Computed values

In2SnS [I-42d] | r2SCAN with spin–orbit coupling (remark: The undoped crystal's own electrons and holes change the coefficient by 10 μV/K or more up to 10¹⁹ per cm³ at 300 K, up to 10²⁰ at 600 K and up to 10²⁰ at 900 K, and the second set's often at heavier doping and lower temperature too. Those values, of which some even have their sign reversed, hang on the gap, and on giving electrons and holes the same relaxation time. r2SCAN can close a real gap. HSE06 gives these bands a gap of 0.25 eV) | intrinsic σ/τ along the a axis at 300 K 0.49 ×10¹⁸ per Ω m s | intrinsic σ/τ along the a axis at 600 K 1.5 ×10¹⁸ per Ω m s | intrinsic σ/τ along the a axis at 900 K 2.9 ×10¹⁸ per Ω m s | intrinsic σ/τ along c at 300 K 0.98 ×10¹⁸ per Ω m s | intrinsic σ/τ along c at 600 K 2.3 ×10¹⁸ per Ω m s | intrinsic σ/τ along c at 900 K 4.1 ×10¹⁸ per Ω m s
Sr3Al2Si2 [Immm] | r2SCAN with spin–orbit coupling (remark: The undoped crystal's own electrons and holes change the coefficient by 10 μV/K or more up to 10²¹ per cm³ at 300 K, up to 10²¹ at 600 K and up to 10²¹ at 900 K, and the second set's often at heavier doping and lower temperature too. Those values, of which some even have their sign reversed, hang on the overlap, and on giving electrons and holes the same relaxation time. r2SCAN can close a real gap. HSE06 gives these bands no gap) | intrinsic σ/τ along the a axis at 300 K 190 ×10¹⁸ per Ω m s | intrinsic σ/τ along the a axis at 600 K 190 ×10¹⁸ per Ω m s | intrinsic σ/τ along the a axis at 900 K 180 ×10¹⁸ per Ω m s | undoped electrical conductivity over relaxation time along the b axis at 300 K 140 ×10¹⁸ per Ω m s | undoped electrical conductivity over relaxation time along the b axis at 600 K 140 ×10¹⁸ per Ω m s | undoped electrical conductivity over relaxation time along the b axis at 900 K 130 ×10¹⁸ per Ω m s
CuNb3O8 [P21/c] | HSE06 with spin–orbit coupling | intrinsic conductivity per unit relaxation time (σ/τ) along the best-conducting principal axis at T = 900 K 0.00019 ×10¹⁸ per Ω m s
ZnGa2SiAs4 [I-42m] | r2SCAN with spin–orbit coupling | intrinsic σ/τ along the a axis at 600 K 4.3e-05 ×10¹⁸ per Ω m s | intrinsic σ/τ along the a axis at 900 K 0.0045 ×10¹⁸ per Ω m s | intrinsic σ/τ along c at 600 K 4e-05 ×10¹⁸ per Ω m s | intrinsic σ/τ along c at 900 K 0.0040 ×10¹⁸ per Ω m s
Cu2InAlTe4 [I-4] | HSE06 with spin–orbit coupling | intrinsic σ/τ at 900 K 0.0014 ×10¹⁸ per Ω m s
Zr2TlC [P63/mmc] | HSE06 with spin–orbit coupling | intrinsic σ/τ at 300 K 340 ×10¹⁸ per Ω m s | intrinsic σ/τ at 600 K 330 ×10¹⁸ per Ω m s | intrinsic σ/τ at 900 K 330 ×10¹⁸ per Ω m s
D023 HfAl3 [I4/mmm] | r2SCAN with spin–orbit coupling (remark: The undoped crystal's own electrons and holes change the coefficient by 10 μV/K or more up to 10²¹ per cm³ at 300 K, up to 10²¹ at 600 K and up to 10²¹ at 900 K, and the second set's often at heavier doping and lower temperature too. Those values, of which some even have their sign reversed, hang on the overlap, and on giving electrons and holes the same relaxation time) | intrinsic σ/τ at 300 K 430 ×10¹⁸ per Ω m s | intrinsic σ/τ at 600 K 430 ×10¹⁸ per Ω m s | intrinsic σ/τ at 900 K 430 ×10¹⁸ per Ω m s
Bi2O2Se [C2/c] | HSE06 with spin–orbit coupling | intrinsic conductivity per unit relaxation time (σ/τ) along the best-conducting principal axis at T = 900 K 0.0041 ×10¹⁸ per Ω m s | second-largest principal value of intrinsic σ/τ at 900 K 0.0021 ×10¹⁸ per Ω m s | σ3/τ (undoped, 900 K) 0.0014 ×10¹⁸ per Ω m s
LaH3 [Fm-3m] | r2SCAN with spin–orbit coupling (remark: The undoped crystal's own electrons and holes change the coefficient by 10 μV/K or more up to 10¹⁸ per cm³ at 300 K, up to 10¹⁹ at 600 K and up to 10²⁰ at 900 K, and the second set's often at heavier doping and lower temperature too. Those values hang on the gap, and on giving electrons and holes the same relaxation time. r2SCAN usually makes a gap too narrow. HSE06 gives these bands a gap of 0.21 eV) | intrinsic σ/τ at 300 K 0.31 ×10¹⁸ per Ω m s | intrinsic σ/τ at 600 K 1.9 ×10¹⁸ per Ω m s | intrinsic σ/τ at 900 K 4.7 ×10¹⁸ per Ω m s
AgIn3P2Te2 [P-4m2] | HSE06 with spin–orbit coupling | intrinsic σ/τ at 300 K 5.8e-06 ×10¹⁸ per Ω m s | intrinsic σ/τ at 600 K 0.0076 ×10¹⁸ per Ω m s | intrinsic σ/τ at 900 K 0.12 ×10¹⁸ per Ω m s
TaN [I41md] | HSE06 with spin–orbit coupling | intrinsic σ/τ along the a axis at 600 K 0.0061 ×10¹⁸ per Ω m s | intrinsic σ/τ along the a axis at 900 K 0.13 ×10¹⁸ per Ω m s | intrinsic σ/τ along c at 600 K 0.0038 ×10¹⁸ per Ω m s | intrinsic σ/τ along c at 900 K 0.078 ×10¹⁸ per Ω m s
ordered Cd0.5Zn0.5Se [R3m] | r2SCAN with spin–orbit coupling | intrinsic σ/τ at 600 K 6.4e-05 ×10¹⁸ per Ω m s | intrinsic σ/τ at 900 K 0.0047 ×10¹⁸ per Ω m s
Nb2C [Pnma] | r2SCAN with spin–orbit coupling (remark: The undoped crystal's own electrons and holes change the coefficient by 10 μV/K or more up to 10²¹ per cm³ at 300 K, up to 10²¹ at 600 K and up to 10²¹ at 900 K, and the second set's often at heavier doping and lower temperature too. Those values, of which some even have their sign reversed, hang on the overlap, and on giving electrons and holes the same relaxation time. r2SCAN can close a real gap) | intrinsic σ/τ at 300 K 91 ×10¹⁸ per Ω m s | intrinsic σ/τ at 600 K 99 ×10¹⁸ per Ω m s | intrinsic σ/τ at 900 K 110 ×10¹⁸ per Ω m s
PtSe2 [R-3m] | r2SCAN with spin–orbit coupling (remark: The undoped crystal's own electrons and holes change the coefficient by 10 μV/K or more up to 10¹⁹ per cm³ at 600 K and up to 10²⁰ at 900 K, and the second set's often at heavier doping and lower temperature too. Those values, of which some even have their sign reversed, hang on the gap, and on giving electrons and holes the same relaxation time. r2SCAN usually makes a gap too narrow. HSE06 gives these bands a gap of 0.76 eV) | intrinsic σ/τ at 300 K 0.00083 ×10¹⁸ per Ω m s | intrinsic σ/τ at 600 K 0.21 ×10¹⁸ per Ω m s | intrinsic σ/τ at 900 K 1.6 ×10¹⁸ per Ω m s
SrCu2GeSe4 [Ama2] | r2SCAN with spin–orbit coupling (remark: The undoped crystal's own electrons and holes change the coefficient by 10 μV/K or more up to 10¹⁹ per cm³ at 900 K, and the second set's often at heavier doping and lower temperature too. Those values hang on the gap, and on giving electrons and holes the same relaxation time. r2SCAN usually makes a gap too narrow. HSE06 gives these bands a gap of 1.70 eV) | intrinsic σ/τ along the a axis at 600 K 0.0019 ×10¹⁸ per Ω m s | intrinsic σ/τ along the a axis at 900 K 0.062 ×10¹⁸ per Ω m s | undoped electrical conductivity over relaxation time along the b axis at 600 K 0.00044 ×10¹⁸ per Ω m s | undoped electrical conductivity over relaxation time along the b axis at 900 K 0.015 ×10¹⁸ per Ω m s | intrinsic σ/τ along c at 600 K 0.0010 ×10¹⁸ per Ω m s | intrinsic σ/τ along c at 900 K 0.037 ×10¹⁸ per Ω m s
TmMgGa [P-62m] | HSE06 hybrid DFT | intrinsic σ/τ along the a axis at 300 K 49 ×10¹⁸ per Ω m s | intrinsic σ/τ along the a axis at 600 K 51 ×10¹⁸ per Ω m s | intrinsic σ/τ along the a axis at 900 K 53 ×10¹⁸ per Ω m s | intrinsic σ/τ along c at 300 K 120 ×10¹⁸ per Ω m s | intrinsic σ/τ along c at 600 K 120 ×10¹⁸ per Ω m s | intrinsic σ/τ along c at 900 K 120 ×10¹⁸ per Ω m s